Computed values

VO2 (P4/ncc), at 600 K; r²SCAN+U; ω at 50% κph accumulation 78 1/cm; ω at 90% κph accumulation 312 1/cm
ZnTiN2 (I-42d); DFT-PBEsol (remark: without LO-TO splitting); highest Γ-point phonon frequency 758 1/cm
C16H6O10Ti2 (I4_122), for T = 300 K; r²SCAN+rVV10; phonon frequency below which 50% of the heat is carried for a grain size of 100 nm 77 1/cm
AuGa2Pd7 (I4/mmm); DFT-r2SCAN; unscreened free-carrier plasma energy ħω_p 5.24 eV; minimum unscreened plasma energy over polarizations 4.48 eV; plasmonic quality factor −ε1/ε2 at 633 nm 0.30; solar energy absorption of an opaque layer 38 %; daylight transmittance of a 10 nm film 28 %; hyperbolic spectral bandwidth Δ(ħω) 0.00 eV
AlGaMgSeTe3 (P1), for T = 600 K; r²SCAN+rVV10; phonon frequency below which 50% of the heat is carried for a grain size of 100 nm 39 1/cm; phonon frequency below which 90% of the heat is carried for a grain size of 100 nm 81 1/cm
HLiPt (P4/mmm); BEEF-vdW; in-plane ρλ product 15.00 10⁻¹⁶ Ω m²; (ρλ)_c 16.26 10⁻¹⁶ Ω m²; Hill-averaged Poisson ratio 0.301; vL (polycrystal) 3.784 km/s; transverse wave speed cT in a polycrystalline solid 2.019 km/s; Debye temperature (elastic) 307.6 K
CuLi2N (Pnma); DFT-r2SCAN; me* (DOS) 0.29 m_0; conduction band effective density of states Nc at room temperature 3.9e+18 cm⁻³; ΔE to next CB 0.92 eV; effective mass of a hole (m*h) 2.0 m_0; mdh* 4.9 m_0; valence-band effective DOS at room temperature 2.7e+20 cm⁻³
AsBa4N (P2/m); r²SCAN+rVV10; average volume of barium atoms by Bader partitioning 45.0 Å3; average volume of arsenic atoms by Bader partitioning 46.2 Å3; average volume of nitrogen atoms by Bader partitioning 22.8 Å3
Nb3V2W2 (C2/m); DFT-r2SCAN; stiffness matrix element C11 304 GPa; stiffness matrix element C12 158 GPa; stiffness matrix element C13 171 GPa; stiffness matrix element C22 317 GPa; stiffness matrix element C23 163 GPa; stiffness matrix element C33 298 GPa
cubic InSb (110)/hexagonal InGaO3 (10-12); r²SCAN+rVV10; ideal work of separation (W_sep) 0.814 J/m²; shortest nearest-neighbour distance across the interface 2.09 angstrom; interfacial dipole energy -1.24 eV
ordered Mg0.25Cd0.75O (P-43m); DFT-PBEsol (remark: without LO-TO splitting); highest Γ-point phonon frequency 496 1/cm
K3Ag2Br7 (I4/mmm); r²SCAN+rVV10; K 3p PDOS per atom integrated over occupied states 6.0; centre of gravity of the occupied K 3p states with respect to the Fermi energy -12.91 eV; Ag 4d PDOS per atom integrated over occupied states 9.6; centre of gravity of the occupied Ag 4d states with respect to the Fermi energy -3.86 eV; Br 4p PDOS per atom integrated over occupied states 5.6; centre of gravity of the occupied Br 4p states with respect to the Fermi energy -2.02 eV
zinc-blende gallium monoarsenide (F-43m), arsenic-on-gallium antisite adjacent to copper replacing gallium (As_Ga–Cu_Ga); DFT-r2SCAN; pair binding energy for (As_Ga-Cu_Ga)^• from As_Ga^•• + Cu_Ga′ (positive means attraction) 0.80 eV; pair binding energy for (As_Ga-Cu_Ga)^× from As_Ga^• + Cu_Ga′ (positive means attraction) 1.01 eV; pair binding energy for (As_Ga-Cu_Ga)′ from As_Ga^• + Cu_Ga′′ (positive means attraction) 0.66 eV
BSe3Tl3 (P2_1/m), holes; HSE06+SOC; Seebeck coefficient S at room temperature and doping concentration 1e+18 cm⁻³ 467 μV/K; Seebeck coefficient S at room temperature and doping concentration 1e+19 cm⁻³ 271 μV/K; Seebeck coefficient S at room temperature and doping concentration 1e+20 cm⁻³ 98 μV/K; Seebeck coefficient S at room temperature and doping concentration 1e+21 cm⁻³ 28 μV/K
Hf5Mn4Al (P4/mmm); DFT-r2SCAN; calculated band gap 0.00 eV
HgIn2HfBr6 (P1); r²SCAN+rVV10; average Bader charge of Hg 0.03 e; average Bader charge of In 0.72 e; average Bader charge of Hf 2.30 e; average Bader charge of Br -0.63 e